## lanthanum gold telluride (La4AuTe3) (Cmmm)
r2SCAN+rVV10 results
energy above the hull (EAH): 23 meV/atom
cohesive energy (E_coh): 5.11 eV atom⁻¹
Fermi-level density of states: 0.71 per eV per atom
bare Sommerfeld coefficient: 13.44 mJ/(mol K²)
ρ_calc: 7.15 g/cm^3
DFT+SOC formation energy: -1.582 eV atom⁻¹

## TiNb2Mn3 (P4/mmm)
PBEsol+DMFT results
electronic specific-heat coefficient γ: 20.814 mJ/(mol K²)

## ZrV4Hf (F-43m)
PBEsol+DMFT results
electronic specific-heat coefficient γ: 37.308 mJ/(mol K²)
measured: Hf0.5Zr0.5V2 (alloy, Laves phase, Fd-3m): Sommerfeld coefficient = 84.9 mJ/(mol K²)

## bismuth cobalt oxide (Bi3CoO7) (Ama2)
r2SCAN+U results
isochoric molar heat capacity at 50 K: 47 J/(mol K)
isochoric molar heat capacity at 100 K: 102 J/(mol K)
isochoric molar heat capacity at 200 K: 183 J/(mol K)
isochoric molar heat capacity at 298 K: 222 J/(mol K)
isochoric molar heat capacity at 600 K: 260 J/(mol K)
isochoric molar heat capacity at 1000 K: 268 J/(mol K)

## nickel indium carbide (NiInC) (Pm)
PET-MAD, harmonic, at constant volume, on a structure that the potential relaxed and DFT didn't results
lattice specific heat Cv at 298 K (harmonic phonons, ML potential): 55.8 J/(mol K)

## silver technetium chloride (Ag3TcCl8) (C222)
r2SCAN+rVV10 results
energy above the hull (EAH): 22 meV/atom
cohesive energy (E_coh): 3.02 eV atom⁻¹
Fermi-level density of states: 0.48 per eV per atom
bare Sommerfeld coefficient: 13.6 mJ/(mol K²)
ρ_calc: 4.01 g/cm^3

## Ba-Sr-Pd compound Ba2SrPd9 (R-3m)
r2SCAN results
energy above the hull (EAH): 13 meV/atom
cohesive energy (E_coh): 4.07 eV atom⁻¹
Fermi-level density of states: 0.79 per eV per atom
bare Sommerfeld coefficient: 22.3 mJ/(mol K²)
ρ_calc: 9.11 g/cm^3

## zirconium niobium magnesium carbide (Zr3NbMg2C2) (P-6m2)
PBEsol+DMFT results
electronic specific-heat coefficient γ: 16.040 mJ/(mol K²)